Calculated properties

Crystal  Space group  Method  Result
AuTeO4  C2/m  r2SCAN  energy above hull (E_hull) 61 meV per atom; atomization energy per atom 3.44 eV atom⁻¹; crystal density 8.36 g/cc; ΔHf (incl. SOC) -0.591 eV atom⁻¹
Ca2Ti6O11N2  Cm  r2SCAN  energy above hull (E_hull) 82 meV per atom; atomization energy per atom 6.52 eV atom⁻¹; crystal density 3.68 g/cc
perovskite potassium copper fluoride  I4/mcm  r2SCAN  energy above hull (E_hull) 0.0 meV per atom; atomization energy per atom 3.87 eV atom⁻¹; crystal density 4.00 g/cc
SrLaCuTe3  Pnma  r²SCAN+rVV10  energy above hull (E_hull) 37 meV per atom; atomization energy per atom 4.43 eV atom⁻¹; crystal density 5.89 g/cc; ΔHf (incl. SOC) -1.457 eV atom⁻¹